Computed values

Task: estimate the r2SCAN+rVV10 result for CaIn2P2 in P6_3/mmc, no. 194.
Answer: magnetic moment per atom 0.00 μ_B/atom

Task: estimate the PET-OMat-S (machine-learned potential) result for Ni2SiO4 in Fd-3m (+3% biaxial strain in the (111) plane).
Answer: lowest zone-centre optic mode frequency (negative when imaginary) 141.6 1/cm

Task: estimate the r2SCAN meta-GGA result for EuGa4 in I4/mmm.
Answer: electric field gradient V_zz at Eu 3.27 ×10²¹ V/m², η of the EFG at Eu 0.00, Eu NQCC (absolute value) 71.4 MHz and highest zero-field quadrupole resonance frequency of the Eu nuclei 21.4 MHz

Q: What does r2SCAN+rVV10 give for OsSb2(010) (Pnnm) with an AgCoO2(0001) (P6_3/mmc) overlayer?
A: The ideal work of separation (W_sep) is 1.68 J/m^2, the minimum interfacial distance is 2.65 Å and the interface dipole is -0.294 eV.

Q: What does r2SCAN+U give for TiVF6 in Fm-3m?
A: The magnetic moment at the Ti site is 0.21 μ_B and the magnetic moment at the V site is 2.09 μ_B.

Q: What does r2SCAN meta-GGA give for Fe5Co24 in I-43m, no. 217?
A: The magnetic moment per atom is 2.00 μ_B/atom.

Task: estimate the r2SCAN meta-GGA result for Li7AuN2 in Cmmm.
Answer: density-of-states mass of conduction electrons 0.33 m_0, effective conduction band density of states (300 K) 4.7e+18 cm⁻³, energy separation to the next conduction band 1.89 eV, effective hole mass 0.33 m_0, DOS effective mass m*_DOS (holes) 0.45 m_0 and N_V (300 K) 7.6e+18 cm⁻³

Q: What does r2SCAN meta-GGA give for Ca2RhCu2 in Immm?
A: The spectral reflectance R(λ) at 450 nm is 52 %, the spectral reflectance R(λ) at 550 nm is 55 %, the spectral reflectance R(λ) at 633 nm is 57 % and the spectral reflectance R(λ) at 650 nm is 58 %.